Computed values

PBEsol+DMFT predicts that Zr2V2C3N (R-3m) has a Sommerfeld constant of 7.816 mJ/(mol K²). PBEsol+DMFT gives Ni2RhAl (P4/mmm, no. 123) a Sommerfeld constant of 20.736 mJ/(mol K²). PBEsol+DMFT gives CrCo3 (I4/mmm) a Sommerfeld constant of 27.676 mJ/(mol K²). PBEsol+DMFT gives CaFe2Si2N (I4/mmm, no. 139) a Sommerfeld constant of 26.826 mJ/(mol K²). PBEsol+DMFT predicts that HfVPb3S10 (P3m1, no. 156) has a Sommerfeld constant of 83.88 mJ/(mol K²). PBEsol+DMFT predicts that HfNiPtPd (Pmmm, no. 47) (in the unit cell of HfRhPtPd) has a Sommerfeld constant of 2.176 mJ/(mol K²). PBEsol+DMFT predicts that CuV2S6 (C2/m, no. 12) has a Sommerfeld constant of 8.334 mJ/(mol K²). PBEsol+DMFT predicts that MgHf2Ni9 (P4/mmm) has a Sommerfeld constant of 41.26 mJ/(mol K²).